First-principles data

| formula | space group | system | theory | result |
|---|---|---|---|---|
| Al0.5Ga0.5As/In0.1875Ga0.8125P on GaAs(110) | - | - | HSE06+SOC | conduction-band offset (In₀.₁₈₇₅Ga₀.₈₁₂₅P minus Al₀.₅Ga₀.₅As) -0.138 eV; valence-band offset (Al₀.₅Ga₀.₅As minus In₀.₁₈₇₅Ga₀.₈₁₂₅P) 0.107 eV; theoretical energy gap of Al₀.₅Ga₀.₅As 1.943 eV; theoretical energy gap of In₀.₁₈₇₅Ga₀.₈₁₂₅P 1.911 eV |
| CaYAsSe | R3m | at 600 K | r2SCAN+rVV10 | frequency below which phonons contribute 50% of κL in 100 nm grains 87 cm-1; frequency below which phonons contribute 90% of κL in 100 nm grains 143 cm-1 |
| Im-3m Fe(110) on P63/mmc MoSe2(0001) | - | - | r2SCAN+rVV10 | shortest distance across the interface 2.37 Å; potential step due to the interface dipole 0.32 eV |
| Ba5Sb3F | I4/mcm | F migration by the vacancy mechanism, charge: -1, path: the easiest | HSE06 on a learned potential's paths | diffusion energy barrier 2.06 eV |
| Cs2RbWF6 | Fm-3m | - | r2SCAN+U | magnetic polarization J 0.17 T |
| tetragonal Mg₄Sb₂N | No. 139 | - | DFT (r2SCAN) | ħω_p 3.07 eV; root-mean-square Fermi velocity 4.10 ×10⁵ m/s; ρ0λ product 23.2 ×10⁻¹⁶ Ω m²; ωp,min 2.73 eV; largest principal value of ωp 3.22 eV; figure of merit ρλ along the optimal transport axis 20.8 ×10⁻¹⁶ Ω m² |
| Pt3Cu4 | I4/mmm | (101) surface, 8.2 Å film | hybrid DFT (HSE06) | mean density of states in a window of roughly ±0.2 eV centred on EF 0.435 states/eV per atom |
| orthorhombic Ba₂AgF₈ | No. 71 | - | DFT (r2SCAN) | bulk elastic modulus 48 GPa |